formula; space group; theory; result
RbCaFe4As4; P4/mmm; r²SCAN; "volume of the conventional unit cell 206.0 Å³; number of formula units Z 1; volume per atom 20.60 Å³"
ScOF; P41212; r²SCAN; "volume of the conventional unit cell 151.2 Å³; number of atoms in the cell 12"
CaZrTa2O8; C2; GGA-PBEsol; volume of the conventional unit cell (Z = 2) 278.0 Å³
Pt4AlGa3Ge4; P-43m; PET-MAD-S 1.6 (machine-learned potential); "volume of the conventional unit cell 210.1 Å³; number of formula units Z 1; volume per atom 17.51 Å³"
LaYGaSi; Amm2; HSE; volume of the conventional unit cell (8 atoms) 199.5 Å³
Ag4SbPS6; Cm; r²SCAN; "volume of the conventional unit cell 538.1 Å³; number of atoms in the cell 24"
Al3BN2P2; P3m1; HISS; volume of the conventional unit cell (Z = 1) 103.3 Å³
LaScCu2O2Te2; P4mm; HSE; volume of the conventional unit cell (8 atoms) 150.2 Å³
LaPd2Sn; Pnma; r²SCAN; volume of the conventional unit cell (Z = 4) 355.5 Å³
WP; I41md; PET-OMat-S (machine-learned potential); volume of the conventional unit cell (Z = 4) 117.4 Å³
NbAl5; R-3c; r²SCAN; "volume of the conventional unit cell (hexagonal axes, Z = 6) 577.9 Å³; volume per atom 16.05 Å³"
In3Al4AsP6; R3m; GGA-PBEsol; volume of the conventional unit cell (hexagonal axes, Z = 3) 959.6 Å³
Ag2PbSiO4; I-4; DFT-LDA; "volume of the conventional unit cell 218.6 Å³; number of atoms in the cell 16"
K6Na3GaP4; P63/mmc; r2SCAN+rVV10; "volume of the conventional unit cell 734.2 Å³; number of atoms in the cell 28; volume per atom 26.22 Å³"
TiTaO3; P21; r2SCAN+U; volume of the conventional unit cell (Z = 20) 1169 Å³
NdScTe3; Cmcm; DFT-LDA; "volume of the conventional unit cell 569.0 Å³; number of formula units Z 4"